Simulation summary

Compound, Space group, Case, Method, Remark, Result
Ba₂PtAs₂ (010), "C2/m, #12", 4.3 Å film, DFT-r2SCAN, -, surface energy per unit area 0.6 J/m²
Zr₃Pd₂Cu, "Cmmm, #65", -, SevenNet-l3i5 (machine-learned potential), doubtful: it relaxed to a cell whose proportions differ from the given one's by over 8%, VRH shear modulus G 19.25 GPa; aggregate Young's modulus Y (VRH) 55.17 GPa; Hill-averaged Poisson ratio 0.433; longitudinal sound speed in the polycrystalline material 4.440 km/s; polycrystalline transverse sound velocity 1.528 km/s; elastic-constant Debye temperature TD 195.7 K
ZrSiS, P4/nmm, -, DFT-r2SCAN, -, formation enthalpy -1.4 eV per atom
I-42d ZnSnAs2(110) on F-43m CuI(110), -, -, DFT-HSE06, not checked against measurements, band offset VBM(ZnSnAs₂) − VBM(CuI) 0.21 eV; band offset CBM(ZnSnAs₂) − CBM(CuI) -1.67 eV
LaMgInSn, "Pmmm, #47", -, DFT-r2SCAN, -, incompressibility 52 GPa
1L-GaS/1L-BiI₃, -, -, r2SCAN+rVV10 with HSE06 band edges, -, band offset CBM(GaS) − CBM(BiI₃) 1.125 eV
half-Heusler LiZnSb, -, conduction electrons, HSE06 with spin–orbit coupling, -, maximum S²σ/τ at 300 K 31 ×10¹⁰ W/(m K² s); maximum S²σ/τ at 600 K 110 ×10¹⁰ W/(m K² s); maximum S²σ/τ at 900 K 190 ×10¹⁰ W/(m K² s)
CdZn₃Se₃Te, "Pmm2, #25", +1.2% uniaxial strain along [010], revTPSS, -, calculated bandgap energy 1.0 eV
Sc₂PdGe₃, "Cm, #8", -, DFT-r2SCAN, -, incompressibility 100 GPa
non-crystalline Te₆₄Ge₂₁In₁₅, -, -, r2SCAN+rVV10, a learned potential made the glass, average Ge Born effective charge Z* 2.20 e; average In Born effective charge Z* 3.13 e; average Te Born effective charge Z* -1.43 e
Cs₃Pu₄Br₁₂, "Im3̄, #204", -, r2SCAN+U, -, occupied Br 4p band centre relative to EF -4.69 eV
VFe₄Al₃, "P4/mmm, #123", -, DFT-r2SCAN, -, intraband plasma frequency 2.76 eV; RMS Fermi velocity 2.88 ×10⁵ m/s; interconnect figure of merit ρλ 19.7 ×10⁻¹⁶ Ω m²; lowest Drude plasma frequency 1.52 eV; plasma frequency along the direction where it is highest 3.21 eV; product of resistivity and electron mean free path along the most favourable axis 14.7 ×10⁻¹⁶ Ω m²
KBiSnS₃, "P2₁/m, #11", -, r2SCAN shifted to the HSE06 gap with spin–orbit coupling, -, calculated blueshift of the absorption onset from the bandgap 0.19 eV; direct absorption onset at α = 10 μm⁻¹ 2.37 eV; absorption coefficient at 589 nm from direct transitions 7.7 per μm; ideal solar cell efficiency for a 0.5 μm thick absorber with direct absorption only 24.3 %
TaS3, P21/m, -, r2SCAN with spin–orbit coupling, "The undoped crystal's own electrons and holes change the coefficient by 10 μV/K or more up to 10¹⁹ per cm³ at 300 K, up to 10²⁰ at 600 K and up to 10²⁰ at 900 K, and the second set's often at heavier doping and lower temperature too. Those values, of which some even have their sign reversed, hang on the gap, and on giving electrons and holes the same relaxation time. r2SCAN usually makes a gap too narrow. HSE06 gives these bands a gap of 0.49 eV", intrinsic carrier concentration at 300 K 2.2e+18 cm⁻³; intrinsic carrier concentration at 600 K 2.9e+19 cm⁻³; intrinsic carrier concentration at 900 K 8.6e+19 cm⁻³
La₂FeGaO₆, "P2₁/c, #14", -, DFT-HSE06, -, calculated bandgap energy 3.4 eV
film of I4̄2d AgGaSe₂(110) on I4₁/amd ScVO₄(101), -, -, r2SCAN+rVV10, -, work of interfacial separation 0.50 J/m²; d_min (film–substrate) 1.97 Å; interface dipole 0.75 eV
HfMnIn₅, "P4/mmm, #123", -, DFT-r2SCAN, -, incompressibility 66 GPa
Fr2K4I4BrCl, Cm, -, DFT-r2SCAN, -, atomic volume 46 Å3/atom
Au3In4Bi3, P3m1, "Zn substituting for Au (next to 3 Au and 4 In), 1 in 9", MACE-MPA-0 (machine-learned potential), -, substitution energy 0.3 eV
IrZn₄Ga, "C2/c, #15", -, DFT-r2SCAN, -, D(EF) with spin-orbit interaction 0.15 per eV per atom
CaPd(BO₃)₂, "R3̄, #148", -, DFT-r2SCAN, -, average Bader charge of Ca 1.66 e; average Bader charge of Pd 1.61 e; average Bader charge of B 2.41 e; average Bader charge of O -1.35 e
Hf₃RuN₄, "Cmmm, #65", -, DFT-PBEsol, -, incompressibility 231 GPa
BaZn(SeO3)2, P21/c, -, DFT-r2SCAN, -, barium electric field gradient (Vzz) 5.93 ×10²¹ V/m²; electric field gradient asymmetry η at the barium nucleus 0.65; absolute value of eQV_zz/h at the barium nucleus 33.8 MHz; maximum barium nuclear quadrupole resonance (NQR) frequency 18.1 MHz; zinc electric field gradient (Vzz) 3.58 ×10²¹ V/m²; electric field gradient asymmetry η at the zinc nucleus 0.51
Li₄CaB₁₀O₁₆(OH)₄, "Pnc2, #30", "oxygen vacancy defect, site 4c at 0.39 0.09 0.06, in the growth that favours it most", r2SCAN with HSE06 band edges, further charges may be stable, ΔEf(q = +2) with the Fermi energy at the VBM -2.18 eV; ΔEf(q = +1) with the Fermi energy at the VBM 1.10 eV; ΔEf(q = 0) with the Fermi energy at the VBM 4.21 eV
Fe4B3, C2/c, "(001) surface, 3.7 Å film", DFT-PBEsol, -, calculated bandgap energy 0.0 eV
"Fm-3m MgO(100) on F-43m GaAs(100), fit 2", -, -, r2SCAN+rVV10, -, work of interfacial separation 0.716 J/m²; d_min (film–substrate) 2.01 Å; interface dipole -1.87 eV
NiV₃O₈, "P1, #1", -, r2SCAN+U, -, total magnetic moment per atom 0.2 μB/atom
Li₃Sc₃HfSe₈, "R3̄m, #166", -, DFT-r2SCAN, -, average electron effective mass 0.72 mₑ
Fr2ZnCdSbAs, Cm, -, PET-MAD-S 1.6 (machine-learned potential), -, polycrystalline transverse sound velocity 1.499 km/s; elastic-constant Debye temperature TD 148.9 K
BaCa₂In₆O₁₂, "P6̄, #174", conduction electrons, HSE06 with spin–orbit coupling, -, maximum S²σ/τ at 300 K 2.2 ×10¹⁰ W/(m K² s); maximum S²σ/τ at 600 K 6.0 ×10¹⁰ W/(m K² s); maximum S²σ/τ at 900 K 11 ×10¹⁰ W/(m K² s)
Sc₂InO, "R3̄m, #166", -, TPSS, -, electronic density of states near the Fermi level (within about 0.2 eV) 0.316 states/eV per atom; average Fermi velocity 4.865 10⁵ m/s
Y₈RhSe₇ (010), "Cmmm, #65", -, DFT-r2SCAN, -, r2SCAN-calculated energy of nondissociative adsorption of N₂ -0.95 eV